{"compound": "Pd2MnIn intermetallic", "space_group": "Fm-3m, #225", "system": "(111) slab, outermost layer Mn, subsurface Pd", "method": "r²SCAN", "electron work function [eV]": 3.7}
{"compound": "AgGa2", "space_group": "P4/mmm", "method": "r²SCAN", "optical reflectivity R at 450 nm [%]": 73, "optical reflectivity R at 550 nm [%]": 69, "optical reflectivity R at 633 nm [%]": 67, "optical reflectivity R at 650 nm [%]": 67}
{"compound": "alpha-quartz SiO2", "system": "defect pair of a Mg substitutional on Si and a K interstitial (Mg_Si–K_i)", "method": "HSE06", "remark": "the host may rearrange around K_i(-1)", "pair binding energy for Fermi level at the conduction band minimum (energy released on pairing) [eV]": 0.20}
{"compound": "copper tantalum niobium selenide Cu6TaNbSe8", "space_group": "F-43m, #216", "system": "W substitutional on Nb (W_Nb), at the defect's most favorable μ limit", "method": "r²SCAN with HSE06 band edges", "remark": "further charges may be stable", "formation energy for E_F in the middle of the band gap [eV]": 0.23}
{"compound": "Co7(HPO4)4(PO4)2", "space_group": "P-1, #2", "method": "r²SCAN+U shifted to the HSE06 gap", "energy at which direct absorption first reaches 1 per micrometre [eV]": 4.83, "calculated E_onset − E_g [eV]": 0.33, "energy at which direct absorption first reaches 10 per micrometre [eV]": 6.37, "direct optical absorption coefficient α at λ = 589 nm [per μm]": 0.00, "ideal PCE at 0.5 μm absorber thickness (direct transitions only) [%]": 0.0}
{"compound": "Mo(110)–single-layer arsenene interface", "method": "r²SCAN+rVV10", "energy per unit area to separate the interface into unrelaxed slabs [J/m^2]": 1.955, "interlayer distance [angstrom]": 2.378, "contact work function [eV]": 4.740, "ΔE_vac on adding the sheet [eV]": -0.212}
{"compound": "TiTa3", "space_group": "P4/nmm", "method": "PET-MAD-S 1.6 (machine-learned potential)", "cell volume per atom [Å^3/atom]": 18}
{"compound": "Zr2Si2TeS", "space_group": "P4mm, #99", "method": "r²SCAN", "absolute value of eQV_zz/h at the sulfur nucleus [MHz]": 8.07, "highest NQR transition frequency for S [MHz]": 4.03}
{"compound": "rubidium copper antimonide Rb5CuSb2", "space_group": "R-3m, #166", "method": "r²SCAN+rVV10", "in-plane (ab) hole effective mass [mₑ]": 1.7, "m_h* along c [mₑ]": 2.6}
{"compound": "LaCdTl intermetallic", "space_group": "P6_3/mmc, #194", "method": "r²SCAN", "total m_s (with SOC) [μB per formula unit]": 0.20}
{"compound": "C12H14I2N2", "space_group": "P21/c", "method": "r²SCAN + SOC", "bandgap (r2SCAN, SOC included) [eV]": 1.16}
{"compound": "CaPt5Ga2", "space_group": "Immm", "method": "r²SCAN", "plasma frequency ω_p [eV]": 4.76, "square root of the mean-square Fermi velocity [×10⁵ m/s]": 7.04, "ρ_0 × λ [×10⁻¹⁶ Ω m²]": 16.1, "minimum unscreened plasma frequency [eV]": 3.54, "ħω_p (max) [eV]": 5.59, "ρ × λ (best axis) [×10⁻¹⁶ Ω m²]": 12.2}